ZrY₂Ge₂ [P4/mbm] by DFT-r2SCAN → resistivity times mean free path along worst axis 50.6 ×10⁻¹⁶ Ω m²
Sn₂Ca₃ [P4/mbm] by DFT-r2SCAN → resistivity times mean free path along worst axis 96.4 ×10⁻¹⁶ Ω m², spin polarisation of current -2 %
Cu₄Hf₃Si₄ [Immm] by DFT-r2SCAN → resistivity times mean free path along worst axis 20.4 ×10⁻¹⁶ Ω m²
In₄Y₃La₂ [P2₁/c] by DFT-r2SCAN → resistivity times mean free path along worst axis 82.8 ×10⁻¹⁶ Ω m²
LiCaSi2 [Pnma] by DFT-r2SCAN → resistivity times mean free path along worst axis 47.8 ×10⁻¹⁶ Ω m²
AlGa₁₂Zn₇ [R-3] by DFT-r2SCAN → resistivity times mean free path along worst axis 12.7 ×10⁻¹⁶ Ω m²
ZnPd₄Fe [P4/mmm] by DFT-r2SCAN → resistivity times mean free path along worst axis 15.1 ×10⁻¹⁶ Ω m²
Am₂PuO₆ [P-3m1] by r²SCAN+U → resistivity times mean free path along worst axis 57.7 ×10⁻¹⁶ Ω m², spin polarisation of current 100 %
PtMn₂Nb [P4/mmm] by DFT-r2SCAN → resistivity times mean free path along worst axis 19.6 ×10⁻¹⁶ Ω m², spin polarisation of current -24 %
ThY₂ [R-3m] by DFT-r2SCAN → resistivity times mean free path along worst axis 17.8 ×10⁻¹⁶ Ω m²